| compound | space group | system | functional | remark | result |
|---|---|---|---|---|---|
| SrPtIn₂ | Cmcm, orthorhombic | - | r2SCAN meta-GGA | - | average volume per atom 24.6 Å^3/atom |
| non-crystalline 45.7Nb₂O₅·42.5TiO₂·11.8Ga₂O₃ | - | - | r²SCAN+rVV10 | a learned potential made the glass | isochoric specific heat capacity from harmonic phonons at 100 K 0.209 kJ/(kg K); isochoric specific heat capacity from harmonic phonons at 150 K 0.321 kJ/(kg K); isochoric specific heat capacity from harmonic phonons at 200 K 0.408 kJ/(kg K); isochoric specific heat capacity from harmonic phonons at 250 K 0.473 kJ/(kg K); isochoric specific heat capacity from harmonic phonons at room temperature 0.522 kJ/(kg K); isochoric specific heat capacity from harmonic phonons at 400 K 0.587 kJ/(kg K) |
| Sm₂ThS₅ | Pnma, orthorhombic | evaluated at temperature T = 300 K | r2SCAN meta-GGA | - | ω at 50% κ_ph accumulation 36 cm-1; ω at 90% κ_ph accumulation 102 cm-1 |
| Y2Zr2O5S2 | I4/mmm | - | r2SCAN meta-GGA | - | energy above the ground-state hull 36 meV per atom; cohesive energy 6.96 eV per atom; volumetric mass density 4.57 g/cm3 |
| Mo₂Cr₃Fe | R-3m, rhombohedral | [11-20] axis strained uniaxially by -1.5% | OFR2 | - | DOS within ~0.2 eV of E_F 1.377 states/eV per atom; strain energy E_s 2.316 meV per atom; uniaxial stress (tension positive) -4.182 GPa |
| BaCaMoF₇ | P2₁/c, monoclinic | - | r²SCAN+U | - | m_e* at 10° from a 19 m_0; electron effective mass m_e* along the b direction 31 m_0 |
| B3P2N | Cmcm | - | r²SCAN+rVV10 | - | ΔH_f -0.35 eV per atom |
| HfCr₂Ga₄ | I4/mmm, tetragonal | - | r2SCAN meta-GGA | - | first-neighbor distance r(Ga–Ga) 2.54 Å; first-neighbor distance r(Cr–Cr) 2.59 Å; minimum Hf–Ga interatomic distance 2.79 Å |
| Er₂Ni₂Pb | Cmmm, orthorhombic | - | r2SCAN meta-GGA | - | C44 43.4 GPa; C55 34.1 GPa; C66 51.4 GPa |
| ScTeSe | Cmcm | - | HSE06 hybrid DFT | - | calculated electronic band gap 0.00 eV |
| Ba₄CoTaO₈ | Cmmm, orthorhombic | - | r²SCAN+U | - | bulk modulus B 101 GPa |
| P4₂/nmc Zn₃P₂(001)/Fd-3m Si(100) junction | - | - | r²SCAN+rVV10 | - | interface separation energy 1.83 J m⁻²; closest atomic contact across the interface 2.27 Å; interfacial dipole shift -0.438 eV |
| NiSi₂(110)/Si(110) interface with Ge substituted for Si | - | 2D concentration of 1.59×10¹⁴ atoms per cm² | r2SCAN meta-GGA | an idealized interface; this method failed its lab check | segregation energy from bulk Si -0.02 eV; segregation energy from bulk NiSi₂ -0.48 eV; site energy inside NiSi₂ with respect to that inside Si 0.46 eV; change in n-type Schottky barrier height (doped − undoped) 0.00 eV |
| Hf₅Al₂ | C2/m, monoclinic | under an applied pressure of 6 GPa | r²SCAN+rVV10 | - | DOS within ~0.2 eV of E_F 0.834 states/eV per atom |
| Ca4TlPb3 | P4/mmm | - | r2SCAN meta-GGA | - | minimum Ca–Tl interatomic distance 3.32 Å; minimum Ca–Pb interatomic distance 3.35 Å |
| GaSe monolayer supported on W(110) | - | - | r²SCAN+rVV10 | the sheet didn't stay whole | work per unit area to rigidly separate the interface 2.191 J m⁻²; interfacial spacing 2.387 Å; work function Φ of the contact 4.996 eV; vacuum-level shift ΔE_vac upon sheet adsorption -0.316 eV |
| Sr₄SeS₃ | C2/m, monoclinic | - | r2SCAN meta-GGA | - | optical dielectric constant calculated with r2SCAN 4.38 |
| Nb₅Te₄ | I4/m, tetragonal | neutral vacancy on the tellurium sublattice (VTe), under tellurium-rich conditions | r2SCAN meta-GGA | - | defect formation energy 2.73 eV |
| Ta₂NbB₂ | P4/mbm, tetragonal | - | r2SCAN meta-GGA | - | transport spin polarization (negative if minority spins dominate) 0.00 %; minimum plasma frequency over all directions 4.32 eV; ħω_p (largest principal component) 5.39 eV; ρ × λ 15.3 10⁻¹⁶ Ω m²; ρλ figure of merit along the optimum axis 12.0 10⁻¹⁶ Ω m²; worst-axis ρλ product 17.8 10⁻¹⁶ Ω m² |
| interface of Hg₀.₀₆₂₅Zn₀.₉₃₇₅Se₀.₃₇₅Te₀.₆₂₅ with MgSe on MgSe(001) | - | - | HSE06 + spin-orbit coupling | - | conduction band offset E_c(MgSe) − E_c(Hg₀.₀₆₂₅Zn₀.₉₃₇₅Se₀.₃₇₅Te₀.₆₂₅) 0.284 eV; valence band offset E_v(Hg₀.₀₆₂₅Zn₀.₉₃₇₅Se₀.₃₇₅Te₀.₆₂₅) − E_v(MgSe) 1.596 eV; calculated band gap of Hg₀.₀₆₂₅Zn₀.₉₃₇₅Se₀.₃₇₅Te₀.₆₂₅ 1.644 eV; calculated band gap of MgSe 3.524 eV |
| Zn3FeCr8Se16 | R3m | - | r2SCAN meta-GGA | - | ΔH_f -0.83 eV per atom |
| C₂₀H₁₃N₃S | P-1, triclinic | - | r²SCAN+rVV10 | - | energy above the ground-state hull 224 meV per atom; cohesive energy 5.40 eV per atom; volumetric mass density 1.44 g/cm3 |
| RbAlF₄ | P4/mbm, tetragonal | (001) slab, terminated by half a layer of Rb over F, from the bulk band edges | HSE06 hybrid DFT | - | surface ionization potential (IP) 7.38 eV |
| BaOsIrB₂ | I-4m2, tetragonal | - | r2SCAN meta-GGA | - | ΔH_f -0.44 eV per atom |